DFT results

r²SCAN with the gap of HSE06, with independent particles gives PbSc2Te3Se (Pnma, #62) a film's extinction coefficient k at 365 nm of 2.39 and a film's refractive index n at 365 nm of 3.50.